Ti2ZnB2 in Cmmm, temperature: 300 by self-consistent phonons (a learned potential corrected by PBEsol, on DFT's structure as the potential relaxed it when warm) -> lowest static frequency in the superlattice at 300 K by SCPH in a potential corrected to PBEsol 91 cm⁻¹, static frequency of the softest mode that doubles the cell at 300 K by SCPH in a potential corrected to PBEsol 127 cm⁻¹, static frequency of the lowest optical mode at Γ at 300 K by SCPH in a potential corrected to PBEsol 196 cm⁻¹, anharmonicity σ, with zero-point motion, at 300 K by SCPH in a potential corrected to PBEsol 0.16, volume at 300 K by SCPH in a potential corrected to PBEsol 11.03 Å³ per atom, vibrational free energy at 300 K by SCPH in a potential corrected to PBEsol 50.7 meV per atom
Al5CuTi2 in P4/mmm, #123, temperature: 300 by self-consistent phonons (a learned potential corrected by PBEsol, on DFT's structure as the potential relaxed it when warm) -> lowest static frequency in the superlattice at 300 K by SCPH in a potential corrected to PBEsol 84 cm⁻¹, static frequency of the softest mode that doubles the cell at 300 K by SCPH in a potential corrected to PBEsol 84 cm⁻¹, static frequency of the lowest optical mode at Γ at 300 K by SCPH in a potential corrected to PBEsol 138 cm⁻¹, anharmonicity σ at 300 K by SCPH in a potential corrected to PBEsol 0.19, volume at 300 K by SCPH in a potential corrected to PBEsol 15.02 Å³ per atom, vibrational free energy at 300 K by SCPH in a potential corrected to PBEsol 14.0 meV per atom
Ruddlesden-Popper Sr2HfO4 in I4/mmm, temperature: 300 by self-consistent phonons (a learned potential corrected by PBEsol, on DFT's structure as the potential relaxed it when warm) -> lowest static frequency in the superlattice at 300 K by SCPH in a potential corrected to PBEsol -51 cm⁻¹, static frequency of the softest mode that doubles the cell at 300 K by SCPH in a potential corrected to PBEsol -51 cm⁻¹, static frequency of the lowest optical mode at Γ at 300 K by SCPH in a potential corrected to PBEsol 91 cm⁻¹, anharmonicity σ, with zero-point motion, at 300 K by SCPH in a potential corrected to PBEsol 0.39, volume at 300 K by SCPH in a potential corrected to PBEsol 15.19 Å³ per atom, temperature from which it is stable by SCPH in a potential corrected to PBEsol 1160 K